First-principles data

We ran r2SCAN on Sr₂NbO₄ in I4/mmm and found that its Néel transition temperature is 170 K, its T_ord (mean field) is 267 K, its paramagnetic Curie–Weiss temperature is 221 K, its magnon bandwidth is 584 meV and its maximum spin-wave velocity is 30 km s⁻¹. We ran r2SCAN+D3(BJ) on Nb2Te in P4/nmm and found that its frequency of the lowest Γ-point optical mode (negative values denote imaginary frequencies) is 37.61 cm^-1. We ran r2SCAN shifted to the HSE06 gap with spin–orbit coupling on Li6PbI8 in Fm-3m and found that its direct absorption edge (α = 10 μm⁻¹) is 3.51 eV, its coefficient of direct absorption for 589 nm light is 0.00 per μm and its ideal PCE at 0.5 μm absorber thickness (direct transitions only) is 1.1 %. We ran r2SCAN on Ca₆N₃I₂Cl in P-3m1 and found that its abs(CQ) for Cl is 3.23 MHz and its highest Cl NQR frequency is 1.62 MHz.